First-principles data

SnRh₃ (I4/mmm, No. 139) was studied in DFT-r2SCAN, where its magnetic moment equals 0.87 μB per formula unit. Within r²SCAN+rVV10, PbAuCl6 (C2/m) is found to have a magnetic moment of 0.00 μB per formula unit. FeMn₂GeO₆ (Pna2₁, No. 33) was studied in r²SCAN+U, where its magnetic moment equals 0.00 μB per formula unit. Within DFT-PBE, NiP₂O₆ (P3̄1m, No. 162) (remark: not the ground state) is found to have a magnetic moment of 2.00 μB per formula unit. Within r²SCAN+rVV10, Lu4SiS3 (I4/mmm) is found to have a magnetic moment of 0.00 μB per formula unit. InCuCa₂ (Cm, No. 8) was studied in DFT-r2SCAN, where its magnetic moment equals 0.00 μB per formula unit. Cu3TaTeSe2S (Cm) was studied in r²SCAN+rVV10, where its magnetic moment equals 0.00 μB per formula unit. Ni8Cu (I4/mmm) was studied in SOGGA, where its magnetic moment equals 4.57 μB per formula unit. Heusler TiCo₂Si was studied in r²SCAN+rVV10, where its magnetic moment equals 2.0 μB per formula unit. Within r²SCAN+rVV10, Rb2CoPd2S4 (Fmmm) is found to have a magnetic moment of 0.00 μB per formula unit. Within DFT-r2SCAN, ZnPtLa₄ (Pmn2₁, No. 31) is found to have a magnetic moment of 0.00 μB per formula unit. Within DFT-r2SCAN, CuNiCo (P3m1, No. 156) (remark: other calculations of this phase find no net moment) is found to have a magnetic moment of 2.49 μB per formula unit.